First-principles data

Compound & Space group & Functional & Result \\
\hline
CaZnAl6 & P4/mmm, #123 & LAK & cell volume (Z = 1) 158.6 Å³; volume per atom 19.83 Å³ \\
Sn2Ge5Si & P3m1, #156 & GFN1-xTB (tight binding) & unit cell volume 207.9 Å³; number of formula units Z 1 \\